Calculated properties

At the PBE level, MgZn7S8 (P3m1) (+2% biaxial strain in the (0001) plane) shows a directionally averaged hole effective mass (harmonic mean) of 0.405 mₑ, a total energy per atom referenced to zero strain of 6.302 meV/atom and a mean in-plane normal stress in the tension-positive convention of 2.529 GPa. According to PBEsol, antifluorite Li₂S (Fm3̄m) has a directionally averaged hole effective mass (harmonic mean) of 0.698 mₑ. According to PBEsol, cubic K3Bi (Fm-3m) (remark: doubtful: the gap is so narrow that the bands may be inverted) has a directionally averaged hole effective mass (harmonic mean) of 0.145 mₑ. According to LDA, AlB₅N₆ (P6̄2m) (uniaxial [11̄00] strain of +1.5%) has a directionally averaged hole effective mass (harmonic mean) of 0.870 mₑ, a total energy per atom referenced to zero strain of 4.334 meV/atom and a uniaxial stress σ (positive in tension) of 9.890 GPa. According to PBEsol, YSc₄InN₆ (C2/m) (+0.8% (001) biaxial strain) has a directionally averaged hole effective mass (harmonic mean) of 0.486 mₑ, a total energy per atom referenced to zero strain of 1.948 meV/atom and a mean in-plane normal stress in the tension-positive convention of 3.427 GPa. Experimentally, ZnTe (phase not stated) at ambient pressure has a hole mass of 0.6 m_e (directional geometric average mass). At the PBEsol level, hexagonal ZnTe (P6₃mc) (P = 6 GPa) shows a directionally averaged hole effective mass (harmonic mean) of 0.253 mₑ. According to rev-vdW-DF2, In₂SeS (R3m) has a directionally averaged hole effective mass (harmonic mean) of 0.216 mₑ, a G_H of 15.42 GPa, a modulus of elasticity (Hill average) of 38.89 GPa, a C11 of 67.74 GPa and a C12 of 21.63 GPa. At the PBEsol level, BeZnS₂ (P3m1) shows a directionally averaged hole effective mass (harmonic mean) of 0.547 mₑ, a G_H of 44.38 GPa, a modulus of elasticity (Hill average) of 113.5 GPa, a C11 of 142.0 GPa and a C12 of 56.79 GPa. At the LDA level, Al₂GaP₂As (I4̄m2) shows a directionally averaged hole effective mass (harmonic mean) of 0.250 mₑ. At the PBEsol level, Cs2AgSbCl6 double perovskite (Fm-3m) (+3.6% biaxial strain in the (111) plane, other dimensions held) shows a directionally averaged hole effective mass (harmonic mean) of 0.423 mₑ, a total energy per atom referenced to zero strain of 13.55 meV/atom and a mean in-plane normal stress in the tension-positive convention of 1.957 GPa. According to PBEsol+D3(BJ), K₃OI (Pm3̄m) has a directionally averaged hole effective mass (harmonic mean) of 1.165 mₑ. At the PBEsol level, Mg₂HgSSe₂ (I4̄m2) shows a directionally averaged hole effective mass (harmonic mean) of 0.340 mₑ, a G_H of 15.23 GPa, a modulus of elasticity (Hill average) of 41.61 GPa, a C11 of 79.54 GPa and a C12 of 35.10 GPa. According to rev-vdW-DF2, Ga2AlBN4 (P-42m) has a directionally averaged hole effective mass (harmonic mean) of 0.600 mₑ. According to PBE+D3(BJ), Al₄TeSe₂S (P3m1) has a directionally averaged hole effective mass (harmonic mean) of 0.311 mₑ, a G_H of 18.61 GPa, a modulus of elasticity (Hill average) of 46.38 GPa, a C11 of 90.25 GPa and a C12 of 23.67 GPa. At the mBJ level, InYAl₂N₄ (I4̄) (remark: doubtful) shows a directionally averaged hole effective mass (harmonic mean) of 1.661 mₑ. At the r2SCAN level, zinc blende AlP (-1% (001) biaxial strain) shows a directionally averaged hole effective mass (harmonic mean) of 0.368 mₑ, a total energy per atom referenced to zero strain of 1.838 meV/atom and a mean in-plane normal stress in the tension-positive convention of -1.437 GPa. At the PBE+D4 level, In2GaAlAs4 (Pmm2) (-2.4% biaxial strain in the (100) plane, other dimensions held) shows a directionally averaged hole effective mass (harmonic mean) of 0.094 mₑ, a total energy per atom referenced to zero strain of 14.57 meV/atom and a mean in-plane normal stress in the tension-positive convention of -3.982 GPa. At the PBEsol level, CdZnTe₂ (P4̄m2) (uniaxial [001] strain of -0.8%) shows a directionally averaged hole effective mass (harmonic mean) of 0.164 mₑ, a total energy per atom referenced to zero strain of 0.211 meV/atom and a uniaxial stress σ (positive in tension) of -0.258 GPa. At the PBEsol level, cubic CaF₂ (P = 2 GPa) shows a directionally averaged hole effective mass (harmonic mean) of 1.879 mₑ. According to PBEsol, Bi2VAsO8 (I-4) (+1.6% biaxial strain in the (110) plane, other dimensions held) (remark: doubtful) has a directionally averaged hole effective mass (harmonic mean) of 1.200 mₑ. According to PBEsol, kyawthuite (BiSbO₄) has a directionally averaged hole effective mass (harmonic mean) of 4.300 mₑ. At the LDA level, ScAl₂N₃ (I4̄m2) (remark: doubtful) shows a directionally averaged hole effective mass (harmonic mean) of 1.718 mₑ. According to PBE, InGaN₂ (R3̄m) (remark: doubtful: the gap is so narrow that the bands may be inverted) has a directionally averaged hole effective mass (harmonic mean) of 0.641 mₑ. Measurements on TlCl (Pm-3m) find a hole mass of 0.98 m_e (along perpendicular to [100], polaron mass, X point, perpendicular to 100, cyclotron resonance). According to WC, TlCl (Fm3̄m) has a directionally averaged hole effective mass (harmonic mean) of 0.381 mₑ.